First-principles data

With r²SCAN+rVV10, we obtain for YC₃N₅ (No. 2) a unit cell volume of 179.3 Å³ and a number of formula units Z of 2.
Calculations on the vanadium nickel silicide VNiSi₄ (No. 166) with PET-OMat-S (machine-learned potential) yield a unit cell volume (hexagonal axes, 18 atoms) of 254.7 Å³.